Computed values

ScSi2 (scandium silicide) in Cmcm was studied in r2SCAN, where its ħω_p (intraband, unscreened) equals 5.49 eV, its smallest principal value of unscreened ħω_p equals 4.29 eV, its lowest-energy plasmon equals 17.12 eV, its LSPR quality factor −ε′/ε″ (λ = 633 nm) equals 0.04, its total solar absorptance of an opaque surface equals 41 % and its daylight transmittance of a 10 nm film equals 25 %.
Within r2SCAN, Pd7Al2Si2 (palladium aluminum silicide) in Imm2 is found to have a ħω_p (intraband, unscreened) of 3.80 eV, a smallest principal value of unscreened ħω_p of 3.14 eV, a lowest-energy plasmon of 17.88 eV, a total solar absorptance of an opaque surface of 42 %, a daylight transmittance of a 10 nm film of 25 % and a hyperbolic bandwidth of 0.00 eV.
Within r2SCAN, WRhPt4 in Pmmm is found to have a ħω_p (intraband, unscreened) of 5.32 eV, a smallest principal value of unscreened ħω_p of 3.38 eV, a LSPR quality factor −ε′/ε″ (λ = 633 nm) of 0.22, a total solar absorptance of an opaque surface of 29 %, a daylight transmittance of a 10 nm film of 10 % and a hyperbolic bandwidth of 0.00 eV.
Ta3CoAl2C (tantalum cobalt aluminum carbide) in Fd-3m was studied in r2SCAN, where its ħω_p (intraband, unscreened) equals 2.31 eV, its lowest-energy plasmon equals 20.54 eV, its total solar absorptance of an opaque surface equals 45 %, its daylight transmittance of a 10 nm film equals 22 % and its ⟨ε_2^inter⟩ (800–2500 nm) equals 41.